DFT results

Formula  Symmetry  Method  Result  observed
calcium ferrite-type Al2MgO4  -  the RPA on formation and cohesion (on r2SCAN's orbitals)  cohesive energy by the RPA 5.78 eV per atom; formation energy by the RPA -3.27 eV per atom  Al2MgO4 (Fd-3m): cohesive energy 6.101 eV per atom; Al2MgO4 (spinel, Fd-3m): formation enthalpy -3.404 eV/atom (298.15 K, activity-corrected Al-Mg melt equilibrium)
Cl4Cs2CuLi  Fddd  hybrid DFT (HSE06)  calculated band gap 4.44 eV  -